Task: estimate the HSE03 result for Al2 Ni1 (P-62m).
Answer: volume of the conventional unit cell (9 atoms) 119.3 Å³

Task: estimate the r²SCAN result for D03 triiron aluminide.
Answer: unit cell volume 193.0 Å³ and number of formula units Z 4

Q: What does PBEsol give for InAs (indium(III) arsenide) (Pa-3)?
A: The cell volume V (16 atoms) is 408.9 Å³.

Q: What does r²SCAN give for Ce4 La3 Th4 (I4/mmm)?
A: The volume of the unit cell is 674.7 Å³, the number of formula units Z is 2 and the volume per atom is 30.67 Å³.

Q: What does r²SCAN give for Li4 Mg3 O5 (R-3m)?
A: The conventional cell volume (hexagonal axes) is 307.4 Å³, the number of atoms in the cell is 36 and the volume per atom is 8.540 Å³.

Task: estimate the PBEsol result for Cd5S4Se (Imm2).
Answer: unit cell volume 509.0 Å³ and number of formula units Z 2

Task: estimate the r²SCAN result for Ge1 Mo2 Si1 Ti2 (P4mm).
Answer: cell volume 90.58 Å³ and number of formula units Z 1

Task: estimate the PET-MAD-S 1.6 (machine-learned potential) result for W5Ti3 (P-4m2).
Answer: unit cell volume 129.6 Å³, number of formula units Z 1 and volume per atom 16.20 Å³

Q: What does PBE+D3(BJ) give for Bi1 Sb1 Se1 Te2 (P2_1/m)?
A: The cell volume V is 309.7 Å³, the number of atoms in the cell is 10 and the volume per atom is 30.97 Å³.

Q: What does optB86b-vdW give for KGeI3 (potassium germanium triiodide) (R-3)?
A: The unit cell volume (hexagonal axes, Z = 6) is 1244 Å³.

Task: estimate the r²SCAN result for Hg1 S4 Si1 Sr1 (I-4).
Answer: unit cell volume (14 atoms) 337.4 Å³

Task: estimate the r²SCAN+U result for Cr1 F6 In2 Mg1 (I4/mmm).
Answer: volume of the conventional unit cell (Z = 2) 285.0 Å³